DFT results

compound & symmetry & method & result \\
\hline
Ta$_2$ZrC$_3$ & No. 71 & PET-OMAD-S (machine-learned potential) & unit cell volume (12 atoms) 137.2 Å³ \\
MoSeTe & P3m1 & PET-OMat-S+D3(BJ) (machine-learned potential) & unit cell volume 262.8 Å³; number of atoms in the cell 12 \\
Mg$_3$Ag$_4$Al & No. 139 & r²SCAN & unit cell volume 278.6 Å³; number of formula units Z 2 \\
CdTeMoO$_6$ & No. 113 & rVV10 & unit cell volume 259.9 Å³; number of atoms in the cell 18 \\
ZnMoF$_6$ & No. 148 & r²SCAN+U & unit cell volume (hexagonal axes, 24 atoms) 315.1 Å³ \\
NiFe$_7$N$_2$ & No. 123 & PBE & unit cell volume (10 atoms) 107.9 Å³; volume per atom 10.79 Å³ \\
SnPtS$_2$Se$_2$ & No. 10 & PBE+D3(BJ) & unit cell volume 129.7 Å³; number of formula units Z 1; volume per atom 21.62 Å³ \\
NbMn$_2$Fe & No. 123 & rVV10 & unit cell volume 52.42 Å³; number of atoms in the cell 4 \\
Pd$_5$Pb$_8$ & No. 221 & r²SCAN & unit cell volume 315.0 Å³; number of atoms in the cell 13; volume per atom 24.23 Å³ \\
NbMnFeGe & F-43m & r²SCAN & unit cell volume (16 atoms) 218.4 Å³ \\
SrBi$_2$O$_6$ & No. 162 & PBEsol & unit cell volume 144.0 Å³; number of atoms in the cell 9; volume per atom 16.00 Å³ \\
Li$_2$In$_2$SiS$_6$ & No. 9 & PBE & unit cell volume 1009 Å³; number of atoms in the cell 44; volume per atom 22.93 Å³ \\